DFT results

Bi2GeO5 (Cmc2_1) by r2SCAN meta-GGA -> volume of the unit cell (Z = 4) 469.0 Å³
TiZrLaBaN4 (P4mm) by r²SCAN+rVV10 -> unit cell volume 127.1 Å³, number of atoms in the cell 8
Y-Hf-Ni compound YHfNi4 (F-43m) by SevenNet-0 (machine-learned potential) -> unit cell volume (24 atoms) 347.5 Å³
Sn2Ca2S3I2 (P-3m1) by rev-vdW-DF2 -> cell volume (Z = 1) 259.2 Å³, volume per atom 28.80 Å³
ordered Si0.25Ge0.75O2 (Pmm2) by DFT (PBE) -> unit cell volume 221.2 Å³, number of atoms in the cell 24
Lu-Ti-Al-Ga compound LuTi2Al2Ga2 (Imm2) by DFT (PBEsol) -> unit cell volume 239.7 Å³, number of formula units Z 2
GeSb3Te6 (R3) by rev-vdW-DF2 -> unit-cell volume (hexagonal axes, 30 atoms) 1019 Å³
wurtzite indium arsenide by PBE+D3(BJ) -> unit cell volume (Z = 2) 113.4 Å³, volume per atom 28.35 Å³